DFT results

- FH₄N-I, neutral vacant F site, 36-atom host supercell, chemical potentials taken from the elemental phases: LDA (remark: doubtful: it includes the strain energy of another functional's geometry) energy of formation 6.2 eV
- GaGe₂Te₂Tl (space group R3m), neutral Ge-on-Tl antisite, 24-atom host supercell, chemical potentials taken from the elemental phases: PET-OMat-S+D3(BJ) (machine-learned potential) energy of formation -0.1 eV
- Pb₄SnTe₅ (space group C2/m), neutral Sn-on-Te antisite (next to 5 Pb and 1 Sn), 30-atom host supercell, chemical potentials taken from the elemental phases: PBEsol (remark: doubtful) energy of formation 1.5 eV
- ordered Si₀.₅Sn₀.₅ (space group Ama2), neutral H in an interstitial position, Sn-rich limit, 48-atom supercell: PET-OMat-S (machine-learned potential) energy of formation 0.3 eV
- F₂TaTe (space group P4/mmm), neutral vacant F site, 32-atom host supercell, chemical potentials taken from the elemental phases: PET-MAD-S 1.6 (machine-learned potential) energy of formation 3.8 eV
- GaInO₆Sc₂ (space group R3), neutral interstitial Sc, 40-atom host supercell, chemical potentials taken from the elemental phases: PBE (remark: doubtful) energy of formation 1.5 eV
- BaFeO₃ (space group R3m), neutral vacant O site, at the O-rich extreme: r2SCAN+U energy of formation 0.9 eV
- NiS (space group P42/mmc), neutral H interstitial, 32-atom cell, S-rich: PET-OMAD-S (machine-learned potential) energy of formation -0.1 eV
- B1 magnesium monoxide, neutral vacant O site, Mg-rich limit, 54-atom supercell: PBEsol energy of formation 1.3 eV
- Hg2SeS (space group P-4m2), neutral Se vacancy, 32-atom cell, from the pure elements: PBE (remark: doubtful: it includes the strain energy of another functional's geometry) energy of formation 0.7 eV
- ZrN (space group P63/mmc), neutral Zr vacancy, 36-atom cell, N-rich: LDA (remark: doubtful: it includes the strain energy of another functional's geometry) energy of formation 0.8 eV
- ScAlO₃ (scandium orthoaluminate) (space group R3c), neutral vacant Al site, 40-atom host supercell, chemical potentials taken from the elemental phases: PBEsol energy of formation 12.4 eV
- ordered Zr₀.₂₅Hf₀.₇₅O₂ (space group Pmmm), neutral Zr-on-Hf antisite (site 3 of 3), 24-atom host supercell, chemical potentials taken from the elemental phases: PW91 (remark: doubtful: it includes the strain energy of another functional's geometry) energy of formation 0.1 eV
- PtSeTe (space group P3m1), neutral vacant Se site, 27-atom host supercell, chemical potentials taken from the elemental phases: vdW-DF-cx (remark: doubtful: it includes the strain energy of another functional's geometry) energy of formation 2.1 eV
- spinel dizinc stannate, neutral vacant O site, 28-atom host supercell, chemical potentials taken from the elemental phases: r²SCAN energy of formation 3.0 eV
- Mg₄MnO₅ (space group R3̄m), neutral vacant O site (site 3 of 3), 40-atom host supercell, chemical potentials taken from the elemental phases: LDA (remark: doubtful: it includes the strain energy of another functional's geometry) energy of formation 7.4 eV
- GaIr₄Mg₂Sb (space group R3̄m), neutral vacant Ir site (8-fold site), 32-atom host supercell, chemical potentials taken from the elemental phases: PET-OMat-S (machine-learned potential) energy of formation 0.3 eV
- La2Ti2O7 (space group Cmc21), neutral La vacancy (7-fold site), 44-atom cell, from the pure elements: PBE energy of formation 12.5 eV
- CaCN₂ (calcium carbodiimide) (space group R3̄m), neutral vacant C site, 52-atom host supercell, chemical potentials taken from the elemental phases: r²SCAN energy of formation 3.5 eV
- AgW₃ (space group P2/m), neutral Ag-on-W antisite (site 2 of 2), Ag-rich limit, 24-atom supercell: PBEsol (remark: doubtful: it includes the strain energy of another functional's geometry) energy of formation 1.5 eV
- GeSbZr (space group P4/nmm), neutral vacant Zr site, 24-atom host supercell, chemical potentials taken from the elemental phases: LDA energy of formation 4.2 eV
- ordered Ga₁.₅Al₀.₅O₃ (space group R3), neutral Al-on-Ga antisite (site 1 of 3), 40-atom host supercell, chemical potentials taken from the elemental phases: LDA (remark: doubtful: it includes the strain energy of another functional's geometry) energy of formation -2.8 eV
- N₂NbZr (space group P6̄m2), neutral vacant Nb site, 36-atom host supercell, chemical potentials taken from the elemental phases: PBE energy of formation 3.1 eV
- MoB₄ (molybdenum tetraboride) (space group Immm), neutral H in an interstitial position, B-rich limit, 40-atom supercell: revPBE (remark: doubtful: it includes the strain energy of another functional's geometry) energy of formation 1.4 eV
- InGaAsBi (space group Pmm2), neutral In-on-Bi antisite, under +2.4% of biaxial strain in the (100) plane ({100} on the underlying tetragonal axes), 32-atom cell, from the pure elements: RPBE (remark: doubtful: it includes the strain energy of another functional's geometry) energy of formation 0.1 eV
- KSrBi2O6 (space group Pmc21), neutral O vacancy, O-rich: r²SCAN energy of formation 1.0 eV
- MnSeO4 (space group Cmcm), neutral Mn vacancy, 36-atom cell, from the pure elements: r2SCAN+rVV10 (remark: not the ground state; doubtful: it includes the strain energy of another functional's geometry) energy of formation 4.5 eV
- Pb3Sn2S3Se2 (space group Cm), neutral Pb vacancy (site 2 of 3), 30-atom cell, from the pure elements: r²SCAN (remark: doubtful: it includes the strain energy of another functional's geometry) energy of formation 1.5 eV
- Al₃NO₃ (space group R3̄m), neutral interstitial N, 28-atom host supercell, chemical potentials taken from the elemental phases: SevenNet-0+D3(BJ) (machine-learned potential) energy of formation 4.1 eV
- Mg4S2SeTe (space group P3m1), neutral F interstitial, 32-atom cell, from the pure elements: SevenNet-l3i5 (machine-learned potential) energy of formation -3.8 eV
- MoRu2Ir2Al4 (space group P3m1), neutral Ru-on-Ir antisite (next to 7 Al and 1 Ru), 36-atom cell, from the pure elements: PET-MAD-S 1.6 (machine-learned potential) energy of formation 1.3 eV
- ordered PtGe₀.₅Si₀.₅ (space group Pmc2₁), neutral Si-on-Pt antisite (next to 2 Ge, 4 Pt and 4 Si), 32-atom host supercell, chemical potentials taken from the elemental phases: LDA energy of formation 2.7 eV